We ran GGA-PBE on ordered Si0.5Ge0.3Sn0.2 [R3m] and found that its c33 is 134.8 GPa, its c44 is 40.02 GPa, its ν_VRH is 0.236 and its empirically predicted hardness HV is 5.945 GPa.

When ScLiRb2Br6 [Fm-3m] is calculated with r²SCAN, the crystal density is 3.78 g/cm3, the formation energy with respect to competing phases is 4 meV/atom and the cohesive energy Ec is 3.47 eV atom⁻¹.

When HfSe2O6 [P2_1/c] is calculated with HSE06, the theoretical E_gap is 5.85 eV.

We ran r2SCAN on Cu2O grown in a hydrogen ambient (10^0 bar, 900 °C, anion share 0.65) with Li at a doping level of 10^19.6 cm⁻³ (remark: hydrogen from H2 or its compound with the anion, whichever gives it the lower chemical potential) and found that its acceptor ionization energy EA is 0.145 eV and its log10(compensating charge concentration [cm^-3]) is 16.23.

When Ta4GeP [P4/mcc] is calculated with r²SCAN, the heat of formation is -0.52 eV atom⁻¹.

We ran r2SCAN+rVV10 on Cs2SeI6 [Fm-3m] and found that its cell volume per atom is 41.7 Å3/atom.

When L21 InAu2Gd is calculated with r²SCAN, the heat of formation is -0.74 eV atom⁻¹.

When V3TeCl7 [P3m1] is calculated with r2SCAN+U+rVV10, the crystal density is 3.27 g/cm3 and the formation energy with respect to competing phases is 142 meV/atom.